Simulation summary

a BaMg₂Sb₂ (0001)/CdAs₂ (100) heterostructure was studied in r2SCAN+rVV10 with HSE06 band edges, where its VBO (BaMg₂Sb₂ relative to CdAs₂) equals 0.08 eV and its CBO (BaMg₂Sb₂ relative to CdAs₂) equals 0.34 eV.
Within r2SCAN+rVV10, Cs₃AsCl₆ in P2₁/c, #14 is found to have an avg. Bader charge (Cs) of 0.87 e, an avg. Bader charge (As) of 1.38 e and an avg. Bader charge (Cl) of -0.67 e.
A V_S center in mercury zinc sulfide (HgZnS₂) in Pmn2₁, #31 (site 2a at 0 0.11 0.61) was studied in HSE, where its (2+/0) CTL above the VBM equals 0.63 eV and its (2+/0) CTL below the CBM equals 0.86 eV.
Within r2SCAN with HSE06 band edges, a Sb_Te center in Ca₃Zn₃Te₂O₁₂ garnet (remark: further charges may be stable) is found to have a (0/1-) CTL above the VBM of 1.19 eV and a (0/1-) CTL below the CBM of 3.04 eV.
Cu3SnP7 in P21/m (temperature: 600, bands: hse06, carriers: electrons, doping: 19) was studied in phonons at Γ and the response to a field (r2SCAN), where its AMSET input static dielectric constant ε_0 equals 18.0 and its effective PO phonon energy ħω_PO equals 14 meV.
Within MS-PBEl, the (100) CuClI surface in P1̄, #2 (16.2 Å film) is found to have an E_vac − E_F of 6.01 eV.
Within r2SCAN+U+rVV10, hafnium titanium iodide (HfTiI₆) in C2/m, #12 is found to have an E_hull of 0.0 meV/atom, a calculated density of 5.38 g/cm^3 and a ΔH_f (incl. SOC) of -1.017 eV atom⁻¹.
potassium magnesium zinc fluoride (K₂MgZnF₆) in Fm3̄m, #225 was studied in PET-OMAD-S (machine-learned potential), where its bulk elastic modulus equals 74 GPa.
Within r2SCAN+U shifted to the HSE06 gap, K₂CoSi₃O₈ in P1, #1 is found to have a refractive index at 589 nm in a direction 59° from the a axis of 1.59, a refractive index at 589 nm in a direction 34° from the a axis of 1.59 and a refractive index at 46° from [001] at a wavelength of 589 nm of 1.60.
InAl3P2As2 in Cm was studied in DSH, where its theoretical largest eigenvalue gap in the neighborhood of the Fermi level equals 2.283 eV and its theoretical ε(lowest unoccupied) − ε(highest occupied) equals 2.283 eV.
YMgZn₁₇ intermetallic in R3m, #160 was studied in r²SCAN, where its Re(ε) at 633 nm equals -8.1 and its imaginary part of the dielectric function at 633 nm equals 36.
Within r²SCAN, a neutral Ti vacancy in TiIr3Al2 in P-3m1 (Ti-rich) is found to have an E_form of 1.58 eV.
potassium gallium fluoride (K₂GaF₅) in P4/mmm, #123 (on the lattice of K2AlF5) was studied in HSE, where its theoretical energy band gap equals 8.21 eV.
monoclinic Gd₂WO₆ was studied in r²SCAN, where its conduction-band effective mass at 12° from the c axis equals 2.9 m_0, its m_e* at 12° from the (100) plane normal equals 9.7 m_0 and its electron m* (∥ b) equals 18 m_0.
Within r²SCAN, the 99Ru Mössbauer effect in K₂RuCl₄F₂ in C2/m, #12 is found to have a δ_IS (Ru, rel. to Ru metal) of -0.33 mm/s, a quadrupolar coupling constant at the Ru nucleus of 1.21 mm/s, an electric field gradient V_zz at Ru of 15.6 ×10²¹ V/m² and an asymmetry parameter of the electric field gradient at Ru of 0.01.
Within MACE-MPA-0 (machine-learned potential), Ir₂RhAl₃ intermetallic in Cmmm, #65 (-1% biaxial strain in the (001) plane) is found to have a strain energy E_s of 2.826 meV/atom and a mean in-plane stress σ_∥ (positive = tensile) of -3.297 GPa.